Simulation summary

Q: What does r2SCAN+rVV10 give for monoclinic Sn3MnGe8Te12 (Cm)?
A: The unit-cell volume is 1364 Å³ and the number of formula units Z is 2.

Task: estimate the PET-OMat-S (machine-learned potential) result for Z phase (CrNbN).
Answer: unit cell volume (Z = 2) 68.11 Å³ and volume per atom 11.35 Å³

Q: What does r2SCAN+rVV10 give for monoclinic C5H10F2N2 (C2/c)?
A: The volume of the conventional unit cell (76 atoms) is 609.5 Å³ and the volume per atom is 8.020 Å³.

Q: What does PET-MAD-S 1.6+D3(BJ) (machine-learned potential) give for rhombohedral PtNa2I6 (R-3)?
A: The volume of the conventional unit cell (hexagonal axes) is 920.8 Å³ and the number of atoms in the cell is 27.

Q: What does PET-OMAD-S (machine-learned potential) give for trigonal GaIn2As3 (P3m1)?
A: The unit cell volume (Z = 2) is 317.3 Å³.

Q: What does PBEsol give for hexagonal ZnMo2N (P63/mmc)?
A: The unit cell volume is 98.80 Å³, the number of atoms in the cell is 8 and the volume per atom is 12.35 Å³.

Q: What does PET-OMat-S (machine-learned potential) give for trigonal Cd3SSeTe (P3m1)?
A: The cell volume (Z = 1) is 183.8 Å³ and the volume per atom is 30.64 Å³.

Q: What does PBE give for cubic Co7Ta4P6 (Im-3m)?
A: The unit cell volume is 419.9 Å³, the number of atoms in the cell is 34 and the volume per atom is 12.35 Å³.

Q: What does PBEsol give for rhombohedral BiYRbH (R3m)?
A: The volume of the unit cell (hexagonal axes) is 432.8 Å³, the number of atoms in the cell is 12 and the volume per atom is 36.07 Å³.

Q: What does SevenNet-0+D3(BJ) (machine-learned potential) give for rhombohedral GdKTe2 (R-3m)?
A: The volume of the unit cell (hexagonal axes) is 419.0 Å³ and the number of atoms in the cell is 12.

Q: What does PET-OMat-S+D3(BJ) (machine-learned potential) give for WMoS3Se (P3m1)?
A: The unit-cell volume is 108.6 Å³, the number of formula units Z is 1 and the volume per atom is 18.10 Å³.

Q: What does r2SCAN give for tetragonal AuNa2N3 (I4/mmm)?
A: The volume of the unit cell is 334.8 Å³ and the number of atoms in the cell is 24.

Q: What does r2SCAN+D3(BJ) give for monoclinic V2Nb2S5Te3 (Pm)?
A: The cell volume V is 265.4 Å³ and the number of atoms in the cell is 12.

Task: estimate the CHGNet 0.3.0 (machine-learned potential) result for GeSi15 (Amm2).
Answer: unit cell volume 659.3 Å³, number of formula units Z 2 and volume per atom 20.60 Å³

Task: estimate the PET-OMat-S (machine-learned potential) result for SrGa3Al4 (P4/mmm).
Answer: unit cell volume 166.4 Å³, number of atoms in the cell 8 and volume per atom 20.80 Å³

Q: What does HSE06 give for trigonal Cu9Ni2Li (P-3m1)?
A: The cell volume V is 140.4 Å³, the number of formula units Z is 1 and the volume per atom is 11.70 Å³.